{"formula": "cubic CaAu5", "sg": "F-43m, no. 216", "xc": "DFT-PBE", "unit cell volume [Å³]": 485.7, "number of atoms in the cell": 24}
{"formula": "orthorhombic CsCoAmSe3", "sg": "Cmcm, no. 63", "xc": "r2SCAN+rVV10", "unit cell volume [Å³]": 715.7, "number of atoms in the cell": 24, "volume per atom [Å³]": 29.82}
{"formula": "trigonal In2AlP3", "sg": "P3m1, no. 156", "xc": "DFT (LDA)", "unit cell volume [Å³]": 138.2, "number of formula units Z": 1}
{"formula": "Nd2CuO4-type La2PdO4", "xc": "PET-OMat-S (machine-learned potential)", "unit cell volume [Å³]": 211.5, "number of formula units Z": 2, "volume per atom [Å³]": 15.11}
{"formula": "monoclinic CaZn2N2", "sg": "P2/m, no. 10", "xc": "DFT-PBEsol", "unit cell volume (Z = 1) [Å³]": 66.09, "volume per atom [Å³]": 13.22}
{"formula": "MgScAlO4", "sg": "R3m", "xc": "DFT-r2SCAN", "unit cell volume (hexagonal axes, 21 atoms) [Å³]": 225.8}
{"formula": "tetragonal CuPO4", "sg": "I-4, no. 82", "xc": "DFT-r2SCAN", "unit cell volume (12 atoms) [Å³]": 142.2}
{"formula": "monoclinic MnSb2S4", "xc": "r2SCAN+rVV10", "unit cell volume (Z = 4) [Å³]": 657.7, "volume per atom [Å³]": 23.49}
{"formula": "CsBaBr3", "sg": "Pnma", "xc": "r2SCAN+rVV10", "unit cell volume [Å³]": 879.4, "number of atoms in the cell": 20, "volume per atom [Å³]": 43.97}
{"formula": "TaCo2P2", "sg": "P-3m1", "xc": "AM05", "unit cell volume [Å³]": 63.83, "number of formula units Z": 1}
{"formula": "monoclinic Al3GaAs3Sb", "sg": "Cm, no. 8", "xc": "DFT-r2SCAN", "unit cell volume [Å³]": 780.2, "number of atoms in the cell": 32, "volume per atom [Å³]": 24.38}
{"formula": "tetragonal SeO2", "sg": "P41212, no. 92", "xc": "SevenNet-l3i5 (machine-learned potential)", "unit cell volume [Å³]": 193.9, "number of atoms in the cell": 12, "volume per atom [Å³]": 16.16}
{"formula": "monoclinic Fe6CoNiB8", "sg": "C2, no. 5", "xc": "MACE-MPA-0 (machine-learned potential)", "unit cell volume [Å³]": 249.4, "number of atoms in the cell": 32, "volume per atom [Å³]": 7.792}
{"formula": "monoclinic Mg2ZnCdTe4", "sg": "Pm, no. 6", "xc": "r2SCAN+SOC", "unit cell volume (8 atoms) [Å³]": 262.6, "volume per atom [Å³]": 32.82}
{"formula": "trigonal PtAu3Sn6", "sg": "P3m1, no. 156", "xc": "DFT-r2SCAN", "unit cell volume (10 atoms) [Å³]": 236.1, "volume per atom [Å³]": 23.61}
{"formula": "rhombohedral Cu9Cd3GeSb3S13", "sg": "R3, no. 146", "xc": "DFT-HSE06", "unit cell volume (hexagonal axes) [Å³]": 1788, "number of atoms in the cell": 87, "volume per atom [Å³]": 20.55}
{"formula": "tetragonal La2RhSe", "sg": "P4/mmm, no. 123", "xc": "DFT-r2SCAN", "unit cell volume [Å³]": 109.7, "number of formula units Z": 1, "volume per atom [Å³]": 27.43}
{"formula": "Cu2ZnGeSTe3", "sg": "Aem2", "xc": "DFT-r2SCAN", "unit cell volume (32 atoms) [Å³]": 798.4}
{"formula": "monoclinic MgZn4Se4Te", "sg": "C2, no. 5", "xc": "DFT-HSE06", "unit cell volume [Å³]": 497.3, "number of formula units Z": 2}
{"formula": "LuBiV2O8", "sg": "I-4", "xc": "DFT-HSE06", "unit cell volume [Å³]": 288.3, "number of atoms in the cell": 24}
{"formula": "monoclinic Al8Te2Se3S3", "sg": "Cm, no. 8", "xc": "r2SCAN+D3(BJ)", "unit cell volume [Å³]": 808.9, "number of formula units Z": 2}
{"formula": "sulvanite Cu3NbS4", "sg": "P-43m", "xc": "PET-MAD-S 1.6 (machine-learned potential)", "unit cell volume (8 atoms) [Å³]": 166.1, "volume per atom [Å³]": 20.76}
{"formula": "Mg2SiO4", "sg": "Fd-3m", "xc": "DFT-r2SCAN", "unit cell volume (Z = 8) [Å³]": 522.0}
{"formula": "tetragonal ZrPd5Si", "sg": "P4/mmm, no. 123", "xc": "DFT-r2SCAN", "unit cell volume [Å³]": 109.8, "number of atoms in the cell": 7}